First-principles data

Compound; Symmetry; Method; Total spin moment per formula unit [μB]
Sc3MoN4; I-43m, No. 217; r²SCAN; 0.00